Simulation summary

TiCl2 in P-3m1 / optB86b-vdW / enthalpy of formation: -1.66 eV per atom; vs measured: formation enthalpy = -513.8 kJ/mol (298 K)
AgCo3Ru2 in P4/mmm / LDA / enthalpy of formation: 0.21 eV per atom
Ge4LaNi9 in I4/mcm / r²SCAN / enthalpy of formation: -0.39 eV per atom
Ba2K3O6W in P-1 / r2SCAN+U / enthalpy of formation: -2.27 eV per atom
C19H16ClNO in P-1 / r2SCAN+rVV10 / enthalpy of formation: -0.06 eV per atom
Cl5InTl4 in I4 / r2SCAN+rVV10 / enthalpy of formation: -1.14 eV per atom
Br2CsMn2Sb in Cmm2 / r²SCAN / enthalpy of formation: -1.02 eV per atom
Fe2I8Rb3 in P1 / r2SCAN+U+rVV10 / enthalpy of formation: -0.96 eV per atom
N3ScSrZr in C2/c / r²SCAN / enthalpy of formation: -1.73 eV per atom
Ir2Mg2NbTiZn2 in P-4m2 / rev-vdW-DF2 / enthalpy of formation: -0.40 eV per atom
As3GeInZn in I-42d / r²SCAN / enthalpy of formation: -0.26 eV per atom
La4CeN5 in I4 / r²SCAN / enthalpy of formation: -1.56 eV per atom
Nd4B4O11F2 in C2/c / r²SCAN / enthalpy of formation: -3.39 eV per atom
K2TeBr4I2 in I4/m / PET-MAD-S 1.6 (machine-learned potential) / enthalpy of formation: -1.20 eV per atom
Al2CuO6Sb in P6_3/mcm / r2SCAN+rVV10 / enthalpy of formation: -2.03 eV per atom
AlFe in P4/mmm / r²SCAN / enthalpy of formation: -0.20 eV per atom; vs measured: AlFe (Pm-3m): formation enthalpy = -51.04 kJ/mol (298 K)
Cl6Cs2RbRu in Fm-3m / r2SCAN+rVV10 / enthalpy of formation: -1.76 eV per atom
BaO3Pd in C2/m / MACE-MPA-0 (machine-learned potential) / enthalpy of formation: -1.55 eV per atom
In3Se4 in P-43m / r2SCAN+rVV10 / enthalpy of formation: -0.57 eV per atom
CrSi2-type Ge2Nb / r²SCAN / enthalpy of formation: -0.33 eV per atom; vs measured: formation enthalpy = -20.8 kcal/mol (298 K)
Mg2O4Si in I-42d / r²SCAN / enthalpy of formation: -3.02 eV per atom; vs measured: Mg2O4Si (forsterite, Pnma): formation enthalpy = -520.4 kcal/mol (298 K)
C2Ge6PbSi7 in Imm2 / r²SCAN / enthalpy of formation: 0.40 eV per atom
Ag2Cu2Sn in I4mm / HSE06 / enthalpy of formation: 0.09 eV per atom
Co5Cu in P-6m2 / r²SCAN (remark: doubtful: it includes the strain energy of another functional's geometry) / enthalpy of formation: 0.06 eV per atom